1. tetragonal ordered Sr0.8Ca0.2Mg (P4/mmm, no. 123): DFT-r2SCAN lightness (L*) 82, CIELAB a* (+ red, − green) -5, b* value 1, C* 5
2. tetragonal GaPt2LaSi (P4/nmm, no. 129): DFT-r2SCAN lightness (L*) 74, CIELAB a* (+ red, − green) 4, b* value 3, C* 5
3. orthorhombic RuSc3C4 (Immm, no. 71): DFT-r2SCAN lightness (L*) 72, CIELAB a* (+ red, − green) 1, b* value 0.00, C* 1
4. monoclinic Zn2Pd8Hf (C2/m, no. 12): DFT-r2SCAN lightness (L*) 80, CIELAB a* (+ red, − green) 1, b* value 2, C* 2